[r2SCAN] ZnPd5S (P4/mmm, tetragonal): ħω_ph at 50% of cumulative ρ(77 K) = 9.2 meV
[BEEF-vdW] Ti3Se2 (I4/mmm, tetragonal): lowest optical-branch frequency at the BZ center (negative for an imaginary mode) = 78.96 1/cm
[optB88-vdW] La8P3NS3 (R-3m): density of states N(E) averaged over approximately E_F ± 0.4 eV = 0.611 states/eV per atom
[r2SCAN] BiScCa (I4/mmm, tetragonal): bandwidth of hyperbolic dispersion = 0.09 eV, chroma C* = 8, lightness L* = 66, CIELAB a* = -4, b* value = -6, minimum ħω_p over polarizations = 1.01 eV